Calculated properties

## MgZnHfTiN$_4$ (P2/m)
MACE-MPA-0+D3(BJ) (machine-learned potential) results
cell volume V (8 atoms): 82.25 Å³
volume per atom: 10.28 Å³

## K$_3$AlTe$_3$ (P2$_1$/c)
HSE06 results
cell volume V (28 atoms): 1110 Å³